Simulation summary

CoSnGe (P4/nmm) | r²SCAN | unit cell volume: 102.2 Å³ | number of formula units Z: 2
RuRh2 (Immm) | DFT-LDA | unit cell volume (6 atoms): 79.47 Å³ | volume per atom: 13.24 Å³
PbSb2O6-type SrSb2O6 (P-31m) | r2SCAN+rVV10 | unit cell volume (9 atoms): 129.2 Å³
TiTaW2 (Cmm2) | GGA-PBE | unit cell volume: 133.8 Å³ | number of atoms in the cell: 8 | volume per atom: 16.72 Å³
AlB2-type TiB2 (P6/mmm) | GGA-PBE | unit cell volume: 25.70 Å³ | number of atoms in the cell: 3
SnPd2Te3Se3 (P3m1) | r²SCAN | unit cell volume: 226.2 Å³ | number of formula units Z: 1 | volume per atom: 25.13 Å³
Ca4Se3 (Pm-3m) | r2SCAN+rVV10 | unit cell volume: 202.4 Å³ | number of atoms in the cell: 7
Al3BP4 (Pmm2) | HSE | unit cell volume: 144.4 Å³ | number of atoms in the cell: 8 | volume per atom: 18.05 Å³
Cu3InAlBi3 (P-1) | r2SCAN+rVV10 | unit cell volume: 1801 Å³ | number of atoms in the cell: 80
Al5Sb3O3 (Pmm2) | SOGGA | unit cell volume: 245.8 Å³ | number of atoms in the cell: 11
PtAlIn (P4/nmm) | PET-OMat-S (machine-learned potential) | unit cell volume (6 atoms): 119.9 Å³
Pd4PtAg4 (I4/mmm) | r²SCAN | unit cell volume: 285.7 Å³ | number of atoms in the cell: 18
K2Pt3Se4 (Fmmm) | r²SCAN | unit cell volume: 950.7 Å³ | number of atoms in the cell: 36
orthorhombic nickel diselenide | r²SCAN | unit cell volume (6 atoms): 112.0 Å³ | volume per atom: 18.66 Å³
KRb5Au2Br4 (C2/m) | HSE | unit cell volume: 1021 Å³ | number of atoms in the cell: 24
Pd9AlIn2 (Immm) | GGA-PBEsol | unit cell volume (24 atoms): 365.0 Å³ | volume per atom: 15.21 Å³
NaCa2TaO5 (Immm) | DFT-LDA | unit cell volume (18 atoms): 242.9 Å³
BAl3N2As2 (P3m1) | HSE | unit cell volume: 117.0 Å³ | number of atoms in the cell: 8
Al7N3Sb4 (R3) | PET-OMat-S (machine-learned potential) | unit cell volume (hexagonal axes): 800.1 Å³ | number of atoms in the cell: 42
HfZr2N (C2) | r2SCAN+SOC | unit cell volume: 287.7 Å³ | number of formula units Z: 4 | volume per atom: 17.98 Å³
PoSe2 (C2/m) | r2SCAN+D4 | unit cell volume (6 atoms): 178.2 Å³
MgHg3S4 (P-43m) | HSE | unit cell volume: 200.7 Å³ | number of formula units Z: 1
LiUO3Cl (Imma) | r2SCAN+D4 | unit cell volume (24 atoms): 442.3 Å³
CsLiMgH4 (P6_3) | r²SCAN | unit cell volume: 262.6 Å³ | number of formula units Z: 2